First-principles data

| Compound | Space group | Functional | Energy above hull [meV/atom] | Cohesive energy [eV/atom] | States at Fermi level [per eV per atom] | Unenhanced Sommerfeld coefficient [mJ/(mol K²)] | Density [g/cm³] | Formation energy with spin-orbit coupling [eV/atom] |
|---|---|---|---|---|---|---|---|---|
| Ba4BiI3 | P2/c | r2SCAN+rVV10 | 4 | 3.57 | 0.48 | 9.12 | 5.48 | -1.577 |